First-principles data

Pd2PtIrGe4 in No. 6 was studied in DFT (PBEsol), where its volume of the unit cell equals 125.9 Å³, its number of atoms in the cell equals 8 and its volume per atom equals 15.74 Å³.

Within r²SCAN+rVV10, RuTi2 in No. 139 is found to have a volume of the unit cell of 90.63 Å³ and a number of atoms in the cell of 6.

cubic Laves phase Os2Th was studied in DFT (r2SCAN), where its volume of the unit cell equals 455.5 Å³ and its number of formula units Z equals 8.

Within hybrid DFT (HSE06), BaNd2ZnO5 in I4/mcm is found to have a volume of the unit cell of 528.5 Å³ and a number of formula units Z of 4.